Simulation summary

crystal & symmetry & case & theory & result \\
\hline
SnZrBa$_2$O$_6$ & No. 225 & single Sn ↔ Zr site swap, charge: 0 & r²SCAN & defect formation energy E$_{form}$ of a closely spaced antisite pair 0.36 eV \\
ZnPtNbLi & No. 216 & - & GGA-PBEsol & bulk modulus 164 GPa \\
half-Heusler PdMgSb & No. 216 & - & r²SCAN & σ$_{abs}$/V for a small spherical nanoparticle in water at λ = 400–700 nm 25 μm²/μm³; σ$_{abs}$/V for a small spherical nanoparticle in water at λ = 700–1350 nm 6.7 μm²/μm³ \\
Bi$_2$EuS$_4$ & No. 62 & (101) face, top layer 2 S, then Bi and Eu & r²SCAN & surface formation energy 0.51 J/m^2 \\
MnHo$_6$Te$_2$ & No. 189 & - & r²SCAN+rVV10 & average self-force constant of Ho 88 N/m; average self-force constant of Mn 87 N/m; average self-force constant of Te 86 N/m \\
CuIr$_2$Ca$_2$ & No. 71 & - & r²SCAN & plasma energy ħω_p along a 2.5 eV; ω$_p$ (E ∥ b) 7.0 eV; plasma energy along the c axis 2.0 eV \\
Ca$_2$SrN$_2$ & No. 164 & - & r²SCAN+rVV10 & CBM effective mass 0.27 m0 \\
HfCaO$_3$ & No. 167 & - & r²SCAN & average QTAIM charge of Ca 1.61 e; average QTAIM charge of Hf 2.69 e; average QTAIM charge of O -1.43 e \\